Calculated properties

1. TaMo2Cr in P4mm: r²SCAN interband imaginary permittivity ε″ at 3 eV 24, interband imaginary permittivity ε″ at 5 eV 16
2. orthorhombic SiS2 in Ibam, Al on Si's site: r2SCAN+rVV10, against HSE06's band edges (remark: relaxed again to a volume 8% smaller than its try's) EA − EV 0.89 eV, depth of the defect's deepest level from the nearer band edge 0.89 eV, acceptor-related emission peak energy 2.85 eV, classical energy barrier to non-radiative capture at the defect 20.34 eV